{"compound": "Rb2Li2PaSe4", "space_group": "C2/m", "method": "r²SCAN+rVV10", "energy above the convex hull [meV/atom]": 0.0, "atomization energy per atom [eV/atom]": 4.09, "calculated density [g/cc]": 4.89, "DFT+SOC formation energy [eV/atom]": -1.585}
{"compound": "MgPt5As", "space_group": "P4/mmm", "system": "(001) surface, ending in half a plane of As over 2 Pt", "method": "r²SCAN", "displacement of surface arsenic atoms away from the middle of the slab [Å]": -0.26}
{"compound": "LiAgZnBr4", "space_group": "I-4", "method": "SevenNet-l3i5 (machine-learned potential)", "modulus of rigidity (Hill average) [GPa]": 4.28, "VRH-averaged elastic modulus E [GPa]": 11.43, "second-order elastic constant C11 [GPa]": 15.60, "second-order elastic constant C12 [GPa]": 12.46, "second-order elastic constant C13 [GPa]": 8.57, "second-order elastic constant C33 [GPa]": 15.07}
{"compound": "NaPbSI", "space_group": "R3m", "method": "r²SCAN+SOC", "bandgap (r2SCAN, SOC included) [eV]": 2.05}
{"compound": "amorphous HfO2–Al2O3–SiO2 (63.4 mol% HfO2, 22 mol% Al2O3, 14.6 mol% SiO2)", "method": "r²SCAN with HSE06's shift", "remark": "a learned potential made the glass", "calculated Tauc gap energy E_T [eV]": 5.775, "refractive index at 633 nm": 1.891}
{"compound": "Sc2RhAl8", "space_group": "P4/mmm", "method": "r²SCAN", "intensity reflection coefficient at 450 nm [%]": 59, "intensity reflection coefficient at 550 nm [%]": 56, "intensity reflection coefficient at 633 nm [%]": 55, "intensity reflection coefficient at 650 nm [%]": 54}
{"compound": "ZnBeS2", "space_group": "Pmn2_1", "method": "HSE", "electronic dielectric constant": 5.07, "refr. index": 2.25, "optical birefringence": 0.028, "reflectivity below the band gap": 0.148, "optical polarizability [Å³ per formula unit]": 9.26}
{"compound": "Cs2CrBr6", "space_group": "Fm-3m", "system": "+3% uniaxial strain along [110]", "method": "PBEsol+DMFT", "maximum long-time d-shell magnetic moment in the paramagnetic phase [μB]": 3.142, "max. d-shell μ_inst [μB]": 3.379}
{"compound": "Rb2BaSrBr6", "space_group": "P21/c", "method": "r²SCAN+rVV10", "energy offset between the first and second valence bands [eV]": 0.00}
{"compound": "NiMn2Te2", "space_group": "Ibam", "method": "r²SCAN+rVV10 shifted to the HSE06 gap", "calculated absorption threshold measured from the band-gap energy [eV]": 0.46, "threshold energy for direct absorption of 10 per micrometer [eV]": 1.72, "coefficient of direct absorption for 589 nm light [per μm]": 33, "photovoltaic efficiency limit of a 0.5 μm film from direct optical transitions [%]": 15.9}
{"compound": "GaVO4", "space_group": "P42/nmc", "method": "r²SCAN", "mean specific surface energy of the Wulff polyhedron [J m-2]": 0.58, "proportion of the equilibrium particle surface occupied by the dominant facet type [%]": 67, "flatness of the Wulff polyhedron": 1, "elongation of the Wulff shape": 1.95, "equilibrium crystal shape (ECS) sphericity Ψ": 0.83, "formation energy of a 5 nm nanoparticle [eV/atom]": -2.238}
{"compound": "CrFe3B2", "space_group": "Fmm2", "method": "r²SCAN", "mean ε2 over 800–2500 nm (interband only, no Drude term)": 42}
{"compound": "Sr2CaO3", "space_group": "Fddd", "method": "r²SCAN", "calculated minimum vertical gap between the valence and conduction bands [eV]": 3.87}
{"compound": "Cs4Ag3F10", "space_group": "I4/mmm", "method": "r²SCAN", "net spin moment [μB per atom]": 0.06}
{"compound": "YMnCuGe2", "space_group": "I-4m2", "method": "r²SCAN", "ε′(633 nm)": 3.1, "imaginary dielectric function ε_2(633 nm)": 17}
{"compound": "Ga4AsP3", "space_group": "P-43m", "system": "electrons", "method": "PBEsol on HSE06 bands", "drift mobility at 300 K [cm²/Vs]": 490, "weighted mobility (T = 300 K) [cm²/Vs]": 89, "diffusion coefficient D at 300 K [cm²/s]": 13, "transport lifetime τ_tr at 300 K [fs]": 100, "acoustic-phonon resistivity share ρ_ac/ρ to the nearest 5%": 10, "300 K effective mass for conductivity calculations [m₀]": 0.37}
{"compound": "Ba2AuS3", "space_group": "Immm", "method": "r²SCAN+rVV10", "electronic density of states N(E_F) with SO coupling [per eV per atom]": 0.07}
{"compound": "BaPd(IO3)4", "space_group": "P1", "method": "r²SCAN", "remark": "signs depend on the cell's orientation", "linear electrooptic coefficient r33 (electronic only) [pm/V]": 2.63, "linear electrooptic coefficient r32 (electronic only) [pm/V]": -0.72, "linear electrooptic coefficient r11 (electronic only) [pm/V]": -0.86, "linear electrooptic coefficient r43 (electronic only) [pm/V]": -0.75, "linear electrooptic coefficient r21 (electronic only) [pm/V]": -0.25, "linear electrooptic coefficient r53 (electronic only) [pm/V]": -0.71}
{"compound": "HfVBr6", "space_group": "P-31m", "method": "HSE06+D3(BJ)", "formation energy per atom [eV/atom]": -1.70}
{"compound": "YbPb3", "space_group": "Pm-3m", "system": "(111) surface plane, 5.6 Å film", "method": "r²SCAN+SOC", "E_vac − E_F [eV]": 3.49}
{"compound": "Na3SmTm2O6", "space_group": "C2/m", "method": "r²SCAN shifted to the HSE06 gap", "remark": "4f levels left out", "threshold energy for direct absorption of 1 per micrometer [eV]": 5.79, "calculated absorption threshold measured from the band-gap energy [eV]": 0.00, "threshold energy for direct absorption of 10 per micrometer [eV]": 6.26, "coefficient of direct absorption for 589 nm light [per μm]": 0.00, "photovoltaic efficiency limit of a 0.5 μm film from direct optical transitions [%]": 0.0}
{"compound": "WMo3Te2Se2S4", "space_group": "P3m1", "system": "at 300 K", "method": "r²SCAN+rVV10", "third-order force as a percentage of the second-order force for classical thermal displacements": 12, "percentage of the inverse lifetime of heat-carrying phonons due to four-phonon collisions": 3, "percentage contribution of tunneling to thermal conductivity": 0.00}
{"compound": "ZrO2 (111) [Fm-3m]/MgF2 (100) [P4_2/mnm] heterojunction", "method": "r²SCAN+rVV10 with HSE06 band edges", "barrier height for holes going from ZrO2 to MgF2 [eV]": 3.13, "barrier height for electrons going from MgF2 to ZrO2 [eV]": -1.50}
{"compound": "Li2B3O4F3", "space_group": "P212121", "method": "r²SCAN+rVV10", "calculated density [g/cc]": 2.20, "decomposition energy (negative if stable) [meV/atom]": 6, "atomization energy per atom [eV/atom]": 5.87}
{"compound": "BaBiBO4", "space_group": "C2/m", "method": "HSE06+BSE", "binding energy of the first direct exciton [eV]": 0.718, "E_X (lowest bright state) [eV]": 3.752, "n_BSE(589 nm)": 2.173}
{"compound": "PbSe (100) [Fm-3m] covered by K2SnCl6 (100) [Fm-3m]", "method": "r²SCAN+rVV10", "work of interfacial separation [J m-2]": 0.18, "minimum interfacial distance [Å]": 3.36, "interfacial dipole [eV]": -0.33}
{"compound": "Sr2Pt4Zn3Sn", "space_group": "P-4m2", "method": "r²SCAN", "stiffness matrix element C11 [GPa]": 132, "stiffness matrix element C12 [GPa]": 65.0, "stiffness matrix element C13 [GPa]": 91.5, "stiffness matrix element C33 [GPa]": 149, "stiffness matrix element C44 [GPa]": 32.3, "stiffness matrix element C66 [GPa]": 22.5}
{"compound": "Ba2Mg(BO3)2", "space_group": "R-3m", "system": "Si(B)", "method": "r²SCAN with HSE06 band edges", "ZPL for capture of a valence-band hole (initial charge state 0) [eV]": 3.33, "relaxation energy for hole capture in charge state 0 [eV]": 1.73, "average vibrational quantum for hole capture by a center of charge 0 [meV]": 77, "lower bound on the HR factor for hole capture at charge 0": 22.4, "peak emission energy E_em for hole capture at charge 0 (if radiative) [eV]": 1.59}
{"compound": "Cd2GeAs4", "space_group": "Pnma", "system": "at 600 K", "method": "r²SCAN", "median free path of the heat carriers [nm]": 56, "median v_g of heat-carrying phonons [km s⁻¹]": 1.7, "median τ_ph (heat carriers) [ps]": 27}
{"compound": "Tl3Pr2AcS6", "space_group": "C2/m", "method": "r²SCAN+rVV10", "m*_DOS (electrons) [m₀]": 2.4, "effective density of states for electrons at T = 300 K [per cm³]": 9.1e+19, "energy separation to the next conduction band [eV]": 0.12, "hole mass [m₀]": 0.39, "m_dh* [m₀]": 0.39, "effective density of states in the valence band at 300 K [per cm³]": 6.1e+18}
{"compound": "Sr5PbO6", "space_group": "C2/m", "method": "HSE", "calculated E_g [eV]": 4.18}
{"compound": "Hf2MoCu", "space_group": "Fm-3m", "method": "r²SCAN", "volume [Å3/atom]": 17.4}